With r²SCAN+rVV10, we obtain for Cs$_2$AcNpSe$_4$ in P2/m an E$_{VBM}$ − E$_{VBM}$(opposite spin) of 1.61 eV and a spin splitting between the conduction band edges of 0.22 eV.
Calculations on CaCuPuSe$_3$ in Cmcm with r2SCAN meta-GGA yield an E$_{VBM}$ − E$_{VBM}$(opposite spin) of 0.80 eV and a spin splitting between the conduction band edges of 0.79 eV.
With r²SCAN+rVV10, we obtain for C$_7$H$_4$EuO$_5$P in Pna2$_1$ an E$_{VBM}$ − E$_{VBM}$(opposite spin) of 0.00 eV and a spin splitting between the conduction band edges of 3.41 eV.
With r²SCAN+rVV10, we obtain for Np$_2$SnCl$_8$ in C2/m an E$_{VBM}$ − E$_{VBM}$(opposite spin) of 1.31 eV and a spin splitting between the conduction band edges of 0.31 eV.
Calculations on Ag2NiPdF6 in P-1 with r²SCAN+U yield an E$_{VBM}$ − E$_{VBM}$(opposite spin) of 0.00 eV and a spin splitting between the conduction band edges of 0.07 eV.
With r2SCAN meta-GGA, we obtain for CrSbTe in P2$_1$3 an E$_{VBM}$ − E$_{VBM}$(opposite spin) of 0.03 eV and a spin splitting between the conduction band edges of 0.61 eV.
With r²SCAN+U, we obtain for MgCr$_2$O$_2$(PO$_4$)$_2$ in P1 an E$_{VBM}$ − E$_{VBM}$(opposite spin) of 1.10 eV and a spin splitting between the conduction band edges of 1.93 eV.
Calculations on Co$_2$P$_5$O$_{16}$ in P2/c with r²SCAN+U yield an E$_{VBM}$ − E$_{VBM}$(opposite spin) of 0.02 eV and a spin splitting between the conduction band edges of 2.42 eV.
With r²SCAN+rVV10, we obtain for C11H9CeN2O7 in P-1 an E$_{VBM}$ − E$_{VBM}$(opposite spin) of 2.60 eV and a spin splitting between the conduction band edges of 0.12 eV.
Calculations on MgMn$_5$Ti(PO$_4$)$_6$ in P1 with r²SCAN+U yield an E$_{VBM}$ − E$_{VBM}$(opposite spin) of 0.70 eV and a spin splitting between the conduction band edges of 1.72 eV.
With r²SCAN+U, we obtain for ZnVO(SeO$_3$)$_2$ in P2$_1$/c an E$_{VBM}$ − E$_{VBM}$(opposite spin) of 0.10 eV and a spin splitting between the conduction band edges of 0.22 eV.
Calculations on VSe2O6 in P4cc with r²SCAN+U yield an E$_{VBM}$ − E$_{VBM}$(opposite spin) of 0.07 eV and a spin splitting between the conduction band edges of 0.35 eV.